Computed values

| Crystal | Space group | System | Functional | Remark | Result |
|---|---|---|---|---|---|
| YNiSi | I41md | - | DFT-r2SCAN | - | average energy of a set of vacancies 2.32 eV |
| Pnma GeSe(100) on I-42d AgInSe2(110) | - | - | r2SCAN+rVV10 | - | work of separation 0.31 J/m²; minimum atom–atom distance between film and substrate 2.87 angstrom; interface dipole Δ -0.45 eV |
| NiAs-type TiAs | P63/mmc | - | DFT-r2SCAN | - | shear modulus G 73 GPa; elastic modulus (E) 183 GPa |
| Al2NaKSb8 | P21/m, no. 11 | (001) facet | r2SCAN+rVV10 | - | surface ionization potential 4.35 eV |
| AgZn4Al2 | C2/m | - | DFT (LDA) | - | calculated band-gap energy 0.00 eV |
| HgAg2GeS4 | I-42m, no. 121 | - | DFT-r2SCAN | - | B/G 3.79; longitudinal sound velocity 3.85 km/s; shear wave velocity 1.70 km/s; average speed of sound 1.92 km/s; ΘD 200 K; κph,min 0.50 W/m·K |
| In4PAs2Sb | I-42m, no. 121 | - | DFT-PBEsol | without LO-TO splitting | ω_max(Γ) 305 cm-1 |
| NiAlCr4S8 | F-43m | - | DFT-r2SCAN | - | convex hull distance ΔE_hull 0.0 meV/atom; cohesive energy per atom 4.32 eV per atom; volumetric mass density 3.78 g/cm³ |
| β-Zn2BaAs2 | - | - | HSE06 with spin–orbit coupling | - | Seebeck coefficient at zero doping and 300 K with 1/τ(E) ∝ DOS(E) -24 μV K⁻¹; Seebeck coefficient at zero doping and 600 K with 1/τ(E) ∝ DOS(E) -87 μV K⁻¹; Seebeck coefficient at zero doping and 900 K with 1/τ(E) ∝ DOS(E) -109 μV K⁻¹ |
| Fe8WHf3 | R3m, no. 160 | - | DFT-r2SCAN | - | elastic stiffness constant C11 312 GPa; elastic stiffness constant C12 107 GPa; elastic stiffness constant C13 95.4 GPa; elastic stiffness constant C33 321 GPa; elastic stiffness constant C44 94.5 GPa; elastic stiffness constant C14 -12.8 GPa |
| Sn2InAu2 | P21/m, no. 11 | - | DFT-r2SCAN | - | number of electrons in occupied 5s states per Sn atom 1.7; tin 5s band centre (filled states only, Fermi level at zero) -6.81 eV; number of electrons in occupied 5p states per Sn atom 2.4; tin 5p band centre (filled states only, Fermi level at zero) -3.40 eV |
| C6H6AgClO4 | Cmcm | - | r2SCAN+rVV10 | - | splitting of the top two valence bands 0.00 eV |
| Fe3MnB4 | Pm, no. 6 | (001) facet, top layer Fe, then B, B, Fe and Mn | DFT-r2SCAN | - | WF 3.82 eV |
| Zn2MgSr8 | C2/m, no. 12 | - | DFT-r2SCAN | elastically unstable | elastic stiffness constant C44 4.2 GPa; elastic stiffness constant C55 11.1 GPa; elastic stiffness constant C66 -2.7 GPa; elastic stiffness constant C15 -2.0 GPa; elastic stiffness constant C25 -0.5 GPa; elastic stiffness constant C35 2.0 GPa |
| Au10LaCa | Pmmm, no. 47 | - | DFT-r2SCAN | - | unsigned quadrupole coupling constant (QCC) of La 54.5 MHz; frequency of the uppermost La NQR line 11.7 MHz |
| Pd7Mo | I4/mmm, no. 139 | - | SevenNet-l3i5 (machine-learned potential) | - | K0 167 GPa |
| NiWO4 | Cmmm | - | DFT-r2SCAN | - | magnetic moment 0.00 Bohr magnetons per atom |
| GeSi2 | P-4m2, no. 115 | Ge_Si (q = 0) (site 4 of 5), 48-atom cell | DFT-r2SCAN | - | avg. 1NN radial relaxation around the defect (+ outward, − inward) 0.032 angstrom; largest atomic shift in the host crystal 0.032 angstrom |
| tetragonal BaPbO3 | I4/mcm | - | DFT-PBEsol | - | lowest optical-branch frequency at the BZ center (negative for an imaginary mode) -59.48 cm-1 |
| Co2TiSc3 | Cmcm, no. 63 | - | DFT-r2SCAN | - | V/N 17.6 Å³ per atom |
| Sn3STe2 | Cm, no. 8 | - | DFT-HSE06 | - | average electron effective mass 0.13 m_e |
| Au8Pd4Sr | I4/mmm, no. 139 | - | DFT-r2SCAN | metallic, and in good metals electrons carry most of the heat | B/G 3.95; longitudinal sound velocity 3.43 km/s; shear wave velocity 1.49 km/s; average speed of sound 1.68 km/s; ΘD 190 K; κph,min 0.51 W/m·K |
| Ti4TaCo | Cmmm | - | DFT-r2SCAN | - | imaginary part of the dielectric constant due to interband transitions at 3 eV 17; imaginary part of the dielectric constant due to interband transitions at 5 eV 9.1 |
| Al16As7P9 | P2/m, no. 10 | - | DFT-r2SCAN | - | formation enthalpy -0.65 eV per atom |